DFT results

formula; symmetry; method; result
VOClF; Ima2; r²SCAN+U; volume of the conventional unit cell (16 atoms) 269.8 Å³
Ga₂In₂Te₃O₃; Cm, No. 8; r²SCAN+D3(BJ); "unit-cell volume 453.4 Å³; number of formula units Z 2; volume per atom 22.67 Å³"
Rh₁₂InSb₁₀Se₁₃; P1, No. 1; r²SCAN+rVV10; "cell volume 709.9 Å³; number of formula units Z 1; volume per atom 19.72 Å³"
PtY₂Te; R3m, No. 160; DFT-r2SCAN; "unit cell volume (hexagonal axes, 12 atoms) 328.7 Å³; volume per atom 27.39 Å³"
Ag2HgSnTe4; Fmm2; SevenNet-0 (machine-learned potential); volume of the conventional unit cell (Z = 4) 1122 Å³
body-centered cubic zirconium; -; DFT (LDA); unit cell volume (2 atoms) 42.52 Å³
ordered Zr₀.₅Ti₀.₅Si; P2₁/m, No. 11; r²SCAN+rVV10; "conventional cell volume 129.7 Å³; number of atoms in the cell 8"
HgTcTi₂; P4/mmm, No. 123; DFT-r2SCAN; "volume of the conventional unit cell (4 atoms) 66.44 Å³; volume per atom 16.61 Å³"
Si₅C₃; P-43m, No. 215; DFT-PBEsol; "volume of the unit cell 100.3 Å³; number of formula units Z 1"
cubic BaTiO3; Pm-3m; DFT-HSE06; unit cell volume (5 atoms) 62.90 Å³
MgLiSn; F-43m; DFT-PBE; "volume of the unit cell (12 atoms) 265.5 Å³; volume per atom 22.13 Å³"
zircon erbium orthovanadate; -; r²SCAN+rVV10; unit-cell volume (Z = 4) 307.9 Å³